DFT results

## BaCaAsF (space group #129)
r²SCAN+rVV10 results
atomic volume: 26 A^3/atom

## C11H20N2O3 (space group #1)
r²SCAN+rVV10 results
rate of change of the band gap with pressure: 66.2 meV/GPa
calculated slope of Eg versus the natural logarithm of volume: -0.88 eV
calculated aV (lowest direct gap): 0.01 eV
modulus of hydrostatic compression: 13.3 GPa

## Ba2CdTe2F2 (space group P-4m2), on the lattice of Ba2ZnTe2F2
HSE06 results
lowest zone-centre optic mode frequency (negative when imaginary): 51.70 cm-1

## rhombohedral CaSnF6(01-12) deposited on monoclinic La2Si2O7(001)
r²SCAN+rVV10 results
separation work: 1.14 J m-2
shortest nearest-neighbor distance across the interface: 1.98 Å
interface dipole potential: 0.11 eV

## NaSbSe2 (space group R-3m), +1.5% biaxial strain in the (11-20) plane
r²SCAN results
lowest zone-centre optic mode frequency (negative when imaginary): 31.39 cm-1

## YCoAl5 (space group P4/mmm), +1% uniaxial strain along [100]
r²SCAN results
atomic volume: 17 A^3/atom

## Sc2TiVO6 (space group #146)
r²SCAN+U results
K0: 188 GPa

## CuHg2BS4 (space group #82), holes
HSE06 + spin-orbit coupling results
300 K Seebeck coefficient when doped to 1e+18 carriers per cubic centimeter: 558 μV/K
300 K Seebeck coefficient when doped to 1e+19 carriers per cubic centimeter: 362 μV/K
300 K Seebeck coefficient when doped to 1e+20 carriers per cubic centimeter: 194 μV/K
300 K Seebeck coefficient when doped to 1e+21 carriers per cubic centimeter: 98 μV/K

## CaRhPt (space group #74)
r²SCAN results
DOS at the Fermi level (SOC included): 0.52 per eV per atom
cohesive energy per atom with spin-orbit coupling (SOC): 4.93 eV atom⁻¹

## La8Sn5S (space group #82)
r²SCAN results
La 5d PDOS per atom integrated over occupied states: 2.0
DOS-weighted average of E − EF over occupied La 5d states: -1.90 eV
La 4f PDOS per atom integrated over occupied states: 0.1
DOS-weighted average of E − EF over occupied La 4f states: -1.32 eV
Sn 5s PDOS per atom integrated over occupied states: 1.3
DOS-weighted average of E − EF over occupied Sn 5s states: -6.96 eV

## cinnabar (HgS) (space group P3221), P on S's site
r²SCAN+rVV10 with HSE06 band edges results
zero-phonon line for electron capture in charge state 0: 1.36 eV
structural relaxation energy after a defect of charge 0 captures an electron: 0.53 eV
⟨ħω⟩ (e⁻ capture, initial q = 0): 15 meV
lower bound on the electron–phonon coupling strength (Huang–Rhys S) for electron capture at defect charge 0: 35.2
classical barrier height Eb for radiationless electron capture at defect charge 0: 0.34 eV
luminescence band maximum for radiative capture of an electron by the defect with charge 0: 0.84 eV

## AuGaO2 (space group #194)
r²SCAN results
ρ: 10.31 g/cc
formation energy with respect to competing phases: 3 meV atom⁻¹
E_coh: 4.32 eV atom⁻¹